Computed values

| crystal | space group | functional | result |
|---|---|---|---|
| LaTiSbS6 | P-1 | r2SCAN+rVV10 | total spin moment 0.00 μB/formula unit |
| NaVO3 (sodium vanadium trioxide) | Pnma, No. 62 | GGA-PBE | total magnetic moment per formula unit 0.00 μB |